Simulation summary

At the r²SCAN level, the (001) surface of Nd7ThRu8O24 in Pm shows a surface formation energy of 1.65 J m-2.
According to EAM (force field), the (11$\bar{2}$0) face of hcp gold in P6$_{3}$/mmc (5.7 Å thick film) has a surface formation energy of 0.95 J m-2. In the lab, Au (Fm-3m) shows a mean surface energy of 1.39 J/m² (at the melting point).